r2SCAN meta-GGA gives Mg2CdZnS4 (I-42m) an electron band mass of 0.23 m0.

AMSET without the carriers' screening of phonons (r2SCAN's bands fitted to HSE06's, with spin-orbit coupling) predicts that Cu2HgSSiTe3 (Cm) has a Seebeck coefficient calculated with AMSET at 900 K and an electron concentration of 10¹⁹ cm⁻³ of -294 uV/K, a polar optical phonon scattering rate of electrons in the pure crystal at 900 K of 86.6 per ps, a ratio of POP to total scattering rate for electrons in the pristine crystal at T = 900 K of 87 % and an electrical conductivity at an electron concentration of 10¹⁹ cm⁻³ and 900 K (AMSET) of 104 S/cm.

HSE06 hybrid DFT predicts that F9MgNi2Rb3 (P-3m1) has a maximum magnitude of the atomic-sphere moment μ(Ni) of 1.77 μ_B.

r2SCAN meta-GGA predicts that Li2Y2Ge3 (Cmcm) has a perceptual lightness L* of 75, a color coordinate a* of -1, a b* coordinate in CIELAB colour space of 1 and a C* (CIELAB color) of 1.

r2SCAN meta-GGA gives Pd20Sb7 (R-3) an absorption cross section per unit volume of a small sphere in water from 400 to 700 nm of 21 μm²/μm³ and an absorption cross section per unit volume of a small sphere in water from 700 to 1350 nm of 5.7 μm²/μm³.

r2SCAN+rVV10 gives BiNdPd (F-43m) a lattice vibrational free energy at 50 K of 19 meV atom⁻¹, a lattice vibrational free energy at 100 K of 12 meV atom⁻¹, a lattice vibrational free energy at 200 K of -16 meV atom⁻¹, a lattice vibrational free energy at 298 K of -55 meV atom⁻¹, a lattice vibrational free energy at 600 K of -221 meV atom⁻¹ and a lattice vibrational free energy at 1000 K of -501 meV atom⁻¹.

r2SCAN meta-GGA predicts that AuCuIn (Imma) has an average Bader charge of Cu of 0.09 e, an average Bader charge of Au of -0.66 e and an average Bader charge of In of 0.57 e.

r2SCAN meta-GGA predicts that SrSnO3 (Cmcm) has a NN Sn–O separation of 2.05 Å and a NN Sr–O separation of 2.49 Å.

r2SCAN meta-GGA predicts that a pair made of a magnesium-for-hafnium substitution and a scandium-for-hafnium substitution in ferroelectric orthorhombic HfO2 (remark: the host may rearrange around Mg_Hf–Sc_Hf(+1); the host may rearrange around Mg_Hf(+1)) has a binding energy for Mg_Hf (q = +1) + Sc_Hf (q = 0) -> (Mg_Hf-Sc_Hf) (q = +1) (positive means attraction) of 0.66 eV.

HSE06 hybrid DFT gives NaLiHgSiS4 (I-4) a theoretical Eg of 3.27 eV.

r2SCAN meta-GGA gives BaGeO4Pb (P2_12_12_1) a strongest IR peak position of 681 1/cm, a highest infrared intensity among the vibrational modes of 519 km/mol, a total infrared intensity of 4680 km/mol and a highest longitudinal-optic (LO) polar mode frequency of 790 1/cm.

r2SCAN+rVV10 predicts that Sn2BiF (P1) has a density of 6.85 g/cm3, an energy relative to competing phases of 18 meV atom⁻¹, a cohesive energy Ec of 3.49 eV per atom and a DOS(EF) of 0.03 per eV per atom.